formula  space group  theory  remark  result
Sc2MgIr2Sb2  No. 166  DFT (r2SCAN)  -  magnetic moment 0.00 μB per formula unit
Na6CoS4  No. 186  DFT (r2SCAN)  -  magnetic moment 0.00 μB per formula unit
VCo2Zn  Fm-3m  DFT (PBEsol)  other calculations of this phase find no net moment  net moment 0.99 μB per formula unit
GdMnGe2O7  Cmme  r²SCAN+U  -  total spin moment per formula unit 0.00 μB
TiTa3  No. 65  DFT (r2SCAN)  the magnetic order is undecided  net magnetic moment 0.00 μB per formula unit
Mo4C3  No. 12  DFT (LDA)  -  net moment 0.00 μB/formula unit
Ti5ReSi4  P4/m  DFT (r2SCAN)  -  net magnetic moment 0.00 μB/formula unit
Sc2N  No. 166  r²SCAN+rVV10  -  net magnetic moment 0.00 μB per formula unit
SrCaSc2O5  No. 14  DFT (r2SCAN)  -  net magnetic moment 0.00 μB per formula unit
Mg2TiPt3  No. 123  DFT (r2SCAN)  -  net magnetic moment 0.7 μB per formula unit
NpFe2  No. 227  r²SCAN-L  -  net moment 1.85 μB/formula unit
Zr3C2Br2  No. 164  DFT (r2SCAN)  -  total spin moment 0.00 μB/formula unit
TaPd2Ni  No. 123  hybrid DFT (HSE06)  another spin order may be lower  net magnetic moment 1.07 μB per formula unit
V6IrSi  No. 210  DFT (r2SCAN)  -  magnetic moment per formula unit 0.00 μB
NpTe  Fm-3m  hybrid DFT (HSE06)  other calculations of this phase find no net moment  total spin moment per formula unit 4.58 μB
Y3TiO6  No. 189  DFT (PBEsol)  another spin order may be lower  total magnetic moment 0.79 μB/formula unit
K2MnSi3O9  No. 146  PBE+U  another spin order may be lower  net magnetic moment per formula unit 3.0 μB
AcScSb  I4/mmm  r²SCAN+rVV10  -  magnetic moment 0.57 μB/formula unit
Rb3Nb(O2)4  I-42m  hybrid DFT (HSE06)  -  total magnetic moment 0.00 μB/formula unit
BaReF6  No. 166  DFT (r2SCAN)  -  net moment per formula unit 3.00 μB
Ni3Fe2Cu3  Cmmm  PBEsol+SOC  another spin order may be lower  total spin moment 7.72 μB per formula unit
SrGaP  No. 62  DFT (r2SCAN)  -  total spin moment 0.00 μB/formula unit
Y3Rh5Ga2  No. 127  DFT (r2SCAN)  -  total magnetic moment 0.00 μB per formula unit
P4S10 (phosphorus(V) sulfide)  No. 2  r²SCAN+rVV10  -  total spin moment 0.00 μB/formula unit